LaPO4 (space group P2_1/c) was studied in optB88-vdW, where its unit-cell volume equals 310.1 Å³ and its number of formula units Z equals 4.
Within MACE-MPA-0 (machine-learned potential), Mg3HfRh8 (space group P3m1) is found to have a unit cell volume of 193.3 Å³ and a number of formula units Z of 1.